1. A-type Gd2O3: HSE06 calculated band gap 5.6 eV; vs experiment: Gd2O3 (Ia-3): band gap = 5.2 eV
2. ZnCdHg2S4 (space group I-42m, No. 121): r2SCAN electrons per atom (filled shells, S 3p) 5.1, band centre from the valence band top (filled shells, S 3p) -2.49 eV
3. Sr6La4Zn3Ru2O20 (space group P1): r2SCAN shifted to the HSE06 gap refractive index at 589 nm (at 29° from b) 2.24, refractive index at 589 nm (at 9° from a) 2.27, refractive index at 589 nm (at 24° from c) 2.29
4. K6CuF12 (space group R-3): r2SCAN volume 18 Å³ per atom
5. PbTe3 (space group P4/mmm, No. 123): HSE06 calculated band gap with spin-orbit coupling 0.00 eV
6. SnGaAgTe4 (space group I-4, No. 82): r2SCAN+rVV10 electron density of states mass 0.40 m_e, effective density of conduction states at 300 K 6.4e+18 per cm³, distance to the next conduction band 0.65 eV, hole mass 0.45 m_e, hole density of states mass 0.99 m_e, effective density of valence states at 300 K 2.5e+19 per cm³
7. Ta2TiC3 (space group Immm, No. 71): r2SCAN electrons per atom (filled shells, Ti 3d) 2.7, band centre from the Fermi level (filled shells, Ti 3d) -3.91 eV, electrons per atom (filled shells, Ta 5d) 3.7, electrons per atom (filled shells, C 2p) 3.4, band centre from the Fermi level (filled shells, C 2p) -4.51 eV
8. CdNa2Ge2S6 (space group Cc, No. 9): r2SCAN-L lattice constant a 7.298 Å, lattice constant b 12.667 Å, lattice constant c 11.633 Å, cell angle β 98.53 degrees
9. (001)-oriented MoVO5 surface (space group P4/n, No. 85), top layer O, then V and 4 O: r2SCAN+rVV10 surface energy 0.4 J/m²
10. β-SrCN2, Sr_i: r2SCAN with HSE06 band edges (remark: further charges may be stable) transition level above valence band (+2/+1) 2.15 eV, transition level below conduction band (+2/+1) 2.23 eV, transition level above valence band (+1/0) 3.44 eV, transition level below conduction band (+1/0) 0.95 eV
11. LuCaNaH6 (space group P-6, No. 174): r2SCAN volume 11 Å³ per atom
12. In3AgSb2Te2 (space group P-4m2, No. 115): HSE06 + spin-orbit coupling undoped Seebeck coefficient (300 K) -366 μV/K, undoped Seebeck coefficient (600 K) -185 μV/K, undoped Seebeck coefficient (900 K) -137 μV/K